Calculated properties

Cs2MgNiBr6 [R-3m] by r²SCAN+U+rVV10 => Vzz(Mg) -0.032 ×10²¹ V/m², quadrupole asymmetry parameter for magnesium 0.20, magnitude of e²qQ/h at the Mg site 0.152 MHz, highest zero-field quadrupole resonance frequency of the Mg nuclei 0.045 MHz
Nb3Rh2Pd [No. 123] by r²SCAN => elastic modulus c11 379 GPa, elastic modulus c12 124 GPa, elastic modulus c13 158 GPa, elastic modulus c33 376 GPa, elastic modulus c44 109 GPa, elastic modulus c66 23.8 GPa
HfPd5 [No. 12] by r²SCAN => unscreened plasma energy of the conduction electrons 4.33 eV, minimum Drude plasma frequency over polarization directions 3.63 eV, lowest plasmon frequency 9.00 eV, opaque-surface solar absorptance α_sol 41 %, VLT (10 nm film) 19 %, hyperbolic window width 0.00 eV
Hf2Pt3Au3 [No. 155] by r²SCAN => B0 200 GPa
KNbO3/PbHfO3 heterostructure on PbHfO3(001) by a dielectric-dependent hybrid + SOC => valence band step from PbHfO3 to KNbO3 -0.469 eV, theoretical band gap Eg of KNbO3 2.670 eV, theoretical band gap Eg of PbHfO3 3.484 eV
Cu2CdGeSe4 [Pmn21], neutral Se vacancy, Se-rich by r²SCAN+rVV10 => energy of formation 2.15 eV
CoMn3O8 [No. 186], 300 K by r²SCAN+U => lattice thermal conductivity along the a axis within a single 100 nm grain 15 W/m-K, κL along b in a single 100 nm grain 15 W/m-K, lattice thermal conductivity along the c axis within a single 100 nm grain 14 W/m-K
Sc5Co4Sn [No. 123] by r²SCAN (remark: metallic, and in good metals electrons carry most of the heat) => K/μ 1.63, vl 5.44 km/s, sound velocity vT (shear mode) 3.16 km/s, Debye-averaged speed of sound 3.51 km/s, Debye temperature 406 K, theoretical minimum κL 0.99 W/m-K
Ta3B4 [No. 71] by Eliashberg theory (on r²SCAN's linear response, with PBEsol's spin-orbit correction) => λ × mean-squared phonon energy from r2SCAN (SOC correction included, if any) 811 meV², logarithmic average phonon frequency ω_log 29.9 meV
Pd4Pt4Ga [No. 139] by r²SCAN (remark: metallic, and in good metals electrons carry most of the heat) => K/μ 3.87, vl 4.34 km/s, sound velocity vT (shear mode) 1.90 km/s, Debye-averaged speed of sound 2.15 km/s, Debye temperature 260 K, theoretical minimum κL 0.75 W/m-K
MnC4N4H20Te2 [C2/c] by r²SCAN+rVV10 => B0 14 GPa
La2Ru2GeSi [No. 99] by PET-OMAD-S (machine-learned potential) => lowest zone-centre optic mode frequency (negative when imaginary) 85.85 1/cm
RhPtAs [No. 216] by AM05 => lowest zone-centre optic mode frequency (negative when imaginary) 165.7 1/cm
Mo7Co6 [No. 166] by MACE-MPA-0 (machine-learned potential) (remark: without LO-TO splitting) => ω_max(Γ) 281 1/cm
ScZr2C2 [No. 71] by r²SCAN => elastic modulus c44 90.6 GPa, elastic modulus c55 79.7 GPa, elastic modulus c66 127 GPa
HfZrCu2Ge4 [P4mm] by r²SCAN => mean Bader charge on hafnium atoms 1.57 e, mean Bader charge on zirconium atoms 1.53 e, mean Bader charge on copper atoms -0.17 e, mean Bader charge on germanium atoms -0.69 e
HfO2 [P21/c], Co migration by the interstitial mechanism, monoclinic, charge +2, unpaired electrons: 1 by r²SCAN (remark: If the spin changes on the way, to 3 unpaired electrons, the barrier in r2SCAN could be as low as 3.10 eV; If the spin changes on the way, to 3 unpaired electrons, the barrier in HSE06 could be as low as 2.89 eV) => migration barrier along [1 0 1] 3.37 eV, three-dimensional diffusion barrier (upper limit) 3.59 eV
a-La2Hf2O7, Hf-site Ti, avg. over sites by HSE06 (remark: this method failed its lab check; a learned potential made the glass; only 3 of 6 sites gave a value) => defect U_eff, charge state -1 0.89 eV
BaNb(BO3)2 [No. 148] by HSE06 => theoretical smallest valence-to-conduction band separation at the same k-point 1.88 eV
TbMoO4Br [P-1] by r²SCAN => Tb 5d orbital occupancy per atom 1.2, barycentre of the filled part of the Tb 5d band referenced to the valence band edge Ev -3.94 eV, Mo 4d orbital occupancy per atom 3.4, barycentre of the filled part of the Mo 4d band referenced to the valence band edge Ev -5.49 eV, O 2p orbital occupancy per atom 4.7, barycentre of the filled part of the O 2p band referenced to the valence band edge Ev -3.82 eV
Ag3Sb4F24 [I-43d] by HSE06 => max. abs. magnetic moment per Ag atom (within atomic spheres) 0.26 μ_B
Ti2GaN [No. 160] by PBEsol => formation energy -1.32 eV atom⁻¹
alpha-YC2, C-site B, 1/16 substitution by PBEsol => electronic density of states near the Fermi level (within about 0.4 eV) 0.248 states/eV per atom
FeTi3V2(PO4)6 [R3] by r²SCAN+U => average Bader volume per Fe atom 9.2 Å^3, average Bader volume per Ti atom 6.9 Å^3, average Bader volume per V atom 11.6 Å^3, average Bader volume per P atom 2.8 Å^3, average Bader volume per O atom 15.2 Å^3
Pb3CdSn2S6 [No. 12] by HSE06 => theoretical band-gap energy 0.69 eV
YCuOSe [No. 129] by r²SCAN => max. polar LO freq. 581 1/cm
GdBr3·6H2O [No. 13], 155Gd Mössbauer spectrum by r²SCAN+rVV10 => Gd isomer shift relative to the SmPd3 source 0.56 mm/s, quadrupole coupling eQV_zz at the Gd site -5.18 mm/s, Vzz(Gd) -11.8 ×10²¹ V/m², quadrupole asymmetry parameter for gadolinium 0.62
Rb2Ca(SeO3)2 [No. 166] by r²SCAN+rVV10 => closest Se–O contact distance 1.70 angstrom, closest Ca–O contact distance 2.33 angstrom, closest Rb–O contact distance 3.01 angstrom
Ta3V2W3 [No. 71] by r²SCAN => orbital-resolved DOS at EF for Ta 5d (eV⁻¹ per Ta atom) 0.47, orbital-resolved DOS at EF for V 3d (eV⁻¹ per V atom) 1.16, orbital-resolved DOS at EF for W 5d (eV⁻¹ per W atom) 0.52
Y6BiSb2Se3 [No. 12] by r²SCAN+rVV10 => L* (CIELAB colour) 60, a* 2, b* value -7, CIELAB chroma C* 8
ScHf [No. 129], start: r²SCAN by G₀W₀@r²SCAN => G0W0 quasiparticle lifetime of electrons 2 eV above the Fermi level 3.0 fs, electron λ_inel (2 eV, G₀W₀) 0.8 nm, quasihole lifetime at 2 eV from one-shot GW 1.8 fs, G0W0 hole inelastic mean free path at 2 eV 0.6 nm, electron λ_inel (5 eV, G₀W₀) 0.2 nm
AgAuCl4 [No. 15], vacancy on the Cl sublattice, at (0.14, 0.32, 0.65), Wyckoff 8f, μi from equilibrium with the crystal's decomposition phases by r²SCAN+rVV10 with HSE06 band edges => formation energy at the VBM for charge state 0 1.15 eV, formation energy at the VBM for charge state -1 2.68 eV